HSE predicts that a slab cut parallel to the (100) plane of CaVO3 (≈8 Å thick, O → S substitution at the outermost O sites) has a magnetic moment per atom of 0.20 μ_B/atom.
r²SCAN gives YCuC2 [#38] a theoretical density of 5.843 g/cm^3, an average distance from each atom to its closest neighbor of 1.841 angstrom, a unit-cell edge length a of 3.568 angstrom, a lattice parameter b of 4.506 angstrom, a c of 6.240 angstrom and an average distance from the Cu site to its 4 nearest neighbors of 2.010 angstrom.
r2SCAN+rVV10 predicts that C17H11Cl2N3Zn [P-1] has an EFG Vzz (Zn) of 5.89 ×10²¹ V/m², an asymmetry parameter of the electric field gradient at Zn of 0.25, a size of the Zn NMR quadrupolar coupling CQ of 17.4 MHz and a Zn NQR frequency ν_NQR (highest line) of 5.15 MHz.
PET-MAD-S 1.6 (machine-learned potential) predicts that ordered Sn0.5Si0.5 [#38] has a cell volume per atom of 27.3 Å3/atom.
GAM gives BaCaNi [P21/m] (+2% uniaxial strain along [100]) a lowest optical phonon frequency at Γ (imaginary shown as negative) of 50.18 1/cm.
r2SCAN+rVV10 gives CuFe2GeC2O4F12 [Pmna] a cell volume per atom of 12.8 Å3/atom.
r2SCAN+rVV10 predicts that C15H17NO [P21] has a splitting of the top two valence bands of 0.02 eV.
r2SCAN+rVV10 predicts that R-3m Sb(0001) on Cmce BaSiN2(010) has a shortest interatomic distance across the interface of 3.67 angstrom and an interface dipole potential of 2.41 eV.
r2SCAN+rVV10 gives Mg2IrAs [#216] a theoretical density of 8.27 g/cm^3, a formation energy with respect to competing phases of 428 meV atom⁻¹, a crystal binding energy relative to isolated atoms of 3.74 eV atom⁻¹ and a DOS at the Fermi level of 0.22 per eV per atom.
r2SCAN+rVV10 predicts that I41/amd NbBO4(100) with a Fm-3m Al(110) overlayer (remark: this method failed a lab check: work of separation) has an ideal work of separation of 1.57 J/m2.
r²SCAN predicts that hafnium tungstate [#3] has a heat of formation of -2.66 eV atom⁻¹.
r2SCAN+rVV10 gives ScSbSe3 [#160] a magnetic moment per atom of 0.00 μ_B/atom.
r²SCAN predicts that ScNb7Ni2 [#123] has a bulk modulus of 158 GPa.
HSE gives Li2ThBi2 [P-3m1] (at 3 GPa) a computed E_gap of 0.55 eV.
DD-r2SCANH with spin-orbit coupling gives Ba3Lu2O6 [#139] a DD-r²SCANH direct–fundamental gap difference Eg,dir − Eg of 0.00 eV.
r2SCAN+rVV10 gives R-3 CaPdF6(11-20) with an I4/mmm SrO2(001) overlayer an ideal work of separation of 0.58 J/m2, a shortest interatomic distance across the interface of 2.40 angstrom and an interface dipole potential of -2.47 eV.
r2SCAN+rVV10 predicts that C17H15ClN2O5 [#2] has an effective mass of holes in the b direction of 1.0 m_e and a hole effective mass mh* at 6° from the (100) normal of 10 m_e.
PET-OMat-S (machine-learned potential) predicts that Hf2Zr3Zn [#123] has a lowest optical phonon frequency at Γ (imaginary shown as negative) of 53.52 1/cm.
r²SCAN gives Y2Ir2Zn [#71] a ρ(300 K) of 30.0 μΩ cm.
r²SCAN predicts that CaAu2O4 [#88] (T/K = 600) has a phonon frequency below which 50% of the heat is carried of 50 1/cm and a phonon frequency below which 90% of the heat is carried of 138 1/cm.
r²SCAN predicts that SrCaZnAsP [#36] has an elastic stiffness C11 of 125 GPa, an elastic stiffness C12 of 39.5 GPa, an elastic stiffness C13 of 26.5 GPa, an elastic stiffness C22 of 96.0 GPa, an elastic stiffness C23 of 34.2 GPa and an elastic stiffness C33 of 67.5 GPa.
SevenNet-0+D3(BJ) (machine-learned potential) gives a 2D form of CdSbO2F [#11] (1-layer) a cleavage energy of 0.96 J/m2.
r2SCAN+rVV10 gives Ca2SiSe4 [Pnma] (at 600 K) a phonon thermal conductivity in the a direction inside one 100 nm grain of 0.71 W/m-K, a b-axis κph within one 100 nm crystallite of 0.99 W/m-K and a grain-interior phonon thermal conductivity parallel to c at 100 nm grain size of 1.4 W/m-K.
r2SCAN with HSE06 band edges gives a missing Dy atom (v(Dy)) in half-Heusler DyPtSb (under the most favorable growth conditions for the defect) a defect formation enthalpy with the Fermi energy at midgap of 1.21 eV.
r2SCAN+rVV10 predicts that KBa4Sb3O [I4/mcm] has an in-plane (ab) hole effective mass of 2.4 m_e and a hole effective mass along [001] of 10 m_e.
r²SCAN predicts that LaScGe [#129] has a computed E_gap of 0.00 eV.
HSE predicts that CaNiGe [#14] has a computed E_gap of 0.00 eV.
r²SCAN gives a NbC/InGaP2(001) Schottky junction an interfacial energy per unit area (γ_int) of 0.46 J/m2.
r2SCAN+rVV10 predicts that Tl3USe3 [P21/m] has a magnetic moment per atom of 0.41 μ_B/atom.
r2SCAN+rVV10 predicts that the 121Sb Mössbauer parameters of Sb2Si3O9 [#176] has a Sb IS vs. InSb of -5.20 mm/s, a signed quadrupole coupling constant (QCC) of Sb of 18.07 mm/s, an EFG Vzz (Sb) of -41.2 ×10²¹ V/m² and an asymmetry parameter of the electric field gradient at Sb of 0.00.
r²SCAN gives SrAu2Ga3 [#12] a g(EF) of 0.38 per eV per atom.
r²SCAN predicts that La2AgAl3 [#194] has an EFG Vzz (La) of 15.7 ×10²¹ V/m², an asymmetry parameter of the electric field gradient at La of 0.00, a size of the La NMR quadrupolar coupling CQ of 78.1 MHz, a La NQR frequency ν_NQR (highest line) of 16.7 MHz, an EFG Vzz (Ag) of -0.16 ×10²¹ V/m² and an asymmetry parameter of the electric field gradient at Ag of 0.00.